Compound  Space group  Method  Remark  Result
δ′-dititanium nitride  I4_1/amd  r2SCAN meta-GGA  -  cell volume (12 atoms) 150.8 Å³
La2Ni3RhSi4  P-4m2  r2SCAN meta-GGA  -  cell volume V 163.8 Å³; number of atoms in the cell 10
AlB3As4  R3m  PET-MAD-S 1.6 (machine-learned potential)  -  volume of the unit cell (hexagonal axes, Z = 3) 379.2 Å³
alpha-MoO3  Pnma  rev-vdW-DF2  -  unit cell volume 204.3 Å³; number of formula units Z 4
HfC (hafnium carbide)  P6_3mc  PET-OMat-S (machine-learned potential)  doubtful: it relaxed to a cell whose proportions differ from the given one's by over 8%  cell volume V 123.0 Å³; number of atoms in the cell 8
MnBr2 (manganese(II) bromide)  P-3m1  r2SCAN+rVV10  -  unit cell volume (3 atoms) 79.65 Å³
Gd3AlS6  Cmc2_1  r2SCAN meta-GGA  -  conventional cell volume (Z = 4) 937.6 Å³
LuB2C4  Pm  r2SCAN meta-GGA  -  unit cell volume (7 atoms) 67.90 Å³
LiCrSe2  R-3m  HSE03  -  volume of the unit cell (hexagonal axes) 221.9 Å³; number of formula units Z 3
Hf6AuSn  Pm-3  r2SCAN meta-GGA  -  unit-cell volume (Z = 1) 166.3 Å³
CoAg  P4/mmm  DFT (PBEsol)  -  cell volume V 27.39 Å³; number of atoms in the cell 2
HfZrTaTe6  Cm  rVV10  -  cell volume (18 atoms) 542.7 Å³
Ca(OH)2  P-3m1  r2SCANh  -  cell volume V 53.75 Å³; number of atoms in the cell 5; volume per atom 10.75 Å³
TaAuAl  P4/nmm  PET-OMat-S (machine-learned potential)  -  unit cell volume 104.3 Å³; number of formula units Z 2
PbPdSi(P2O7)2  P2_1/m  r2SCAN meta-GGA  -  volume of the unit cell (Z = 2) 502.7 Å³
Ba7InV16O40(SeO3)8  Pmn21  r2SCAN meta-GGA  -  cell volume 2705 Å³; number of atoms in the cell 192
FePS3 (iron phosphorus trisulfide)  P-1  r2SCAN+rVV10  -  unit cell volume 192.5 Å³; number of formula units Z 2
polar orthorhombic hafnium oxide  Pca2_1  MACE-MPA-0 (machine-learned potential)  -  unit-cell volume 134.9 Å³; number of atoms in the cell 12
IrAsTe  Pca21  r2SCAN meta-GGA  -  unit cell volume 239.4 Å³; number of atoms in the cell 12; volume per atom 19.95 Å³
ordered Si0.5Ge0.5  P6_3mc  DFT-LDA  -  unit cell volume (12 atoms) 252.9 Å³
Ba4CaSc3Sb4  I-42m  PET-OMat-S (machine-learned potential)  -  cell volume 831.1 Å³; number of formula units Z 2
HgIBr  P212121  r2SCAN+rVV10  -  conventional cell volume (12 atoms) 433.0 Å³
PdAs2 (palladium diarsenide)  C2/c  DFT (PBEsol)  -  unit cell volume (Z = 4) 231.8 Å³
CdHgZn2Se4  R3m  DFT (PBEsol)  -  volume of the conventional unit cell (hexagonal axes) 607.9 Å³; number of atoms in the cell 24